Computed values

formula  symmetry  system  functional  remark  result  experimental value
cubic GaZnPdIr  F-43m, No. 216  -  DFT (r2SCAN)  -  Ir 5d orbital occupancy per atom 8.3; centroid of the occupied Ir 5d PDOS (EF = 0) -2.93 eV; Pd 4d orbital occupancy per atom 9.4; centroid of the occupied Pd 4d PDOS (EF = 0) -3.85 eV; Zn 3d orbital occupancy per atom 10; centroid of the occupied Zn 3d PDOS (EF = 0) -7.73 eV  -
rhombohedral Sn3Al2Pd3  R-3m, No. 166  -  DFT (PBEsol)  -  E_f -0.26 eV/atom  -
monoclinic La6SbSe3S2  C2/m, No. 12  -  r2SCAN+rVV10  -  absorptive part of the interband relative permittivity at 0.5 eV 46; absorptive part of the interband relative permittivity at 0.75 eV 13; absorptive part of the interband relative permittivity at 1 eV 5.2; absorptive part of the interband relative permittivity at 1.25 eV 3.1; absorptive part of the interband relative permittivity at 1.5 eV 2.3; absorptive part of the interband relative permittivity at 2 eV 2.6  -
tetragonal PaDyO4  I41/amd, No. 141  -  hybrid DFT (HSE06)  4f levels left out  calculated lowest direct bandgap 4.68 eV  -
monoclinic Be2RbP3O10  C2/c, No. 15  Ga_{Be}, in the growth environment that most promotes this defect  r2SCAN with HSE06 band edges  -  ΔEf(q = +1) with the Fermi energy at the VBM -2.87 eV; ΔEf(q = 0) with the Fermi energy at the VBM 2.56 eV; ΔEf(q = -1) with the Fermi energy at the VBM 7.29 eV  -
monoclinic NiSi3  P21/m, No. 11  -  DFT (r2SCAN)  -  E_f -0.14 eV/atom  -
rhombohedral Cu3Na2RbAs2  R-3m, No. 166  -  DFT (r2SCAN)  -  electron effective mass in the ab plane 0.15 m0; electron mass parallel to the c-axis 1.3 m0  -
ZrCuSiAs-type ZnLaAsO  -  Nd_{La}, in the growth environment that most promotes this defect  r2SCAN with HSE06 band edges  -  ΔEf(q = 0) with the Fermi energy at the VBM 0.02 eV  -
SrLaAu2P2  P-3m1  -2.4% uniaxial strain along [11-20]  optB88-vdW  -  calculated energy band gap 0.00 eV  -
tetragonal Au8Fe  I4/mmm, No. 139  -  DFT (r2SCAN)  -  average atomic basin volume of iron from Bader analysis 11.2 Å³; average atomic basin volume of gold from Bader analysis 17.9 Å³  -
trigonal Ca2SrTe3  P-3m1, No. 164  Sb_{Te} (next to 3 Ca and 3 Sr), 1 of 12 replaced  r2SCAN+D3(BJ)  doubtful: the moment doesn't fit the electron count, so bands are partly filled on this k-mesh  total spin magnetic moment of the cell 0.883 μ_B; maximum local spin moment 0.415 μ_B  -
tetragonal Ce10S19  P42/n, No. 86  -  DFT (r2SCAN)  -  E_f -2.12 eV/atom  -
Gd2ReO5  P4/n  -  r2SCAN and HSE06  -  frequency ω of the strongest infrared-active mode 583 1/cm; integrated molar absorption coefficient of the strongest IR band 1520 km/mol; total infrared absorption intensity 7287 km/mol; highest LO frequency of the IR-active modes 777 1/cm  -
SrPtZn  Pnma  -  DFT (r2SCAN)  -  volume per atom 21.7 Å3/atom  -
monoclinic ScRhBr6  C2, No. 5  -  DFT (r2SCAN)  doubtful: it includes the strain energy of another functional's geometry  E_f -1.40 eV/atom  -
trigonal Se  P3121  +2.25% shear strain between [0001] and [1-100]  QSGW  -  calculated energy band gap 1.86 eV  unstrained Se (P3121): band gap 1.8 eV (0 K)
BaPuF5  P4/mmm  -  r2SCAN+U  -  E above hull 3 meV atom⁻¹; density ρ 7.46 g/cm3  -
La2O2(CN2)  P-3m1  -  DFT (r2SCAN)  -  volume per atom 16.6 Å3/atom  -
trigonal ZnSbAsO6  P-31c, No. 163  -  DFT (r2SCAN)  -  me* (DOS) 0.27 m0; effective density of states in the conduction band at 300 K 3.5e+18 cm^-3; E_CB2 − E_CB1 1.93 eV; hole effective mass 4.6 m0; hole density-of-states effective mass 13 m0; NV (300 K) 1.2e+21 cm^-3  -
trigonal HgMg5S4Se2  P3m1, No. 156  (11-20) biaxial strain, ε = -3%  DFT (PBEsol)  -  reciprocal of the direction-averaged inverse hole effective mass 0.462 m0; median optical transition energy 6.002 eV; ΔE vs. the undeformed cell 8.357 meV atom⁻¹; direction-averaged in-plane stress σip (positive for tension) -1.675 GPa  -
orthorhombic Bi4PdRhSr2  Amm2, No. 38  -  r2SCAN+rVV10  -  Bi 6p orbital occupancy per atom 3.6; centroid of the occupied Bi 6p PDOS (EF = 0) -2.96 eV  -
rhombohedral Sr2TlNaI6  R3, No. 146  -  r2SCAN+rVV10  -  Vzz at the Na nucleus 0.045 ×10²¹ V/m²; quadrupole asymmetry parameter for sodium 0.00; unsigned quadrupole coupling constant (QCC) of Na 0.112 MHz; highest ν_NQR(Na) 0.056 MHz; Vzz at the Tl nucleus 2.96 ×10²¹ V/m²; quadrupole asymmetry parameter for thallium 0.00  -
orthorhombic BeY2O4  Pnma, No. 62  -  DFT (r2SCAN)  -  Y 4d orbital occupancy per atom 1.2; VBM-referenced center of mass of the occupied Y 4d partial DOS -2.19 eV; O 2p orbital occupancy per atom 5.0; VBM-referenced center of mass of the occupied O 2p partial DOS -1.69 eV  -
orthorhombic Ga4Zn4La3  Immm, No. 71  -  DFT (r2SCAN)  -  E_f -0.60 eV/atom  -